Computed values

barium diazenide (BaN2) [I4/mmm, No. 139] by PBEsol => unit cell volume 106.5 Å³, number of formula units Z 2
Ca5AgSn4 [P4/mmm, No. 123] by r2SCAN => unit cell volume 272.7 Å³, number of formula units Z 1
TiNb4CN4 [C2/m, No. 12] by PBEsol => unit cell volume 207.7 Å³, number of atoms in the cell 20, volume per atom 10.39 Å³
Y3ZrIn4 [Im-3m, No. 229] by PBE => unit cell volume (Z = 2) 409.4 Å³, volume per atom 25.59 Å³
TiTaRuCo [P4mm, No. 99] by PET-OMat-S (machine-learned potential) => unit cell volume (4 atoms) 58.61 Å³
Co2Ni3 [C2/m, No. 12] by MACE-MPA-0 (machine-learned potential) => unit cell volume 109.6 Å³, number of formula units Z 2, volume per atom 10.96 Å³
InGaNAs [Cm, No. 8] by LDA => unit cell volume (24 atoms) 443.4 Å³
Mn2Ag [I4/mmm, No. 139] by r2SCAN (remark: not the ground state) => unit cell volume 95.11 Å³, number of formula units Z 2
Sc6HfGeN [F-43m] by MS-B86bl => unit cell volume 738.4 Å³, number of formula units Z 4
scandium orthotantalate (ScTaO4) [P21/c, No. 14] by SevenNet-0 (machine-learned potential) => unit cell volume (Z = 4) 288.5 Å³, volume per atom 12.02 Å³
AgO2 [Fd-3m, No. 227] by PBE => unit cell volume 756.9 Å³, number of formula units Z 16
N-phase sodium metaniobate by PBEsol => unit cell volume (hexagonal axes, Z = 6) 358.0 Å³, volume per atom 11.93 Å³
ordered W0.5Mo0.5O3 [P4cc, No. 103] by PET-OMat-S (machine-learned potential) => unit cell volume (16 atoms) 225.4 Å³
Ta3TeI7 [P3m1, No. 156] by vdW-DF-cx => unit cell volume (Z = 1) 341.9 Å³
CdZn5O6 [Cm] by LDA => unit cell volume 289.6 Å³, number of atoms in the cell 24
UN [Fm-3m] by MACE-MPA-0 (a learned potential that was trained on PBE), at its own relaxed structure and not DFT's => unit cell volume 115.4 Å³, number of atoms in the cell 8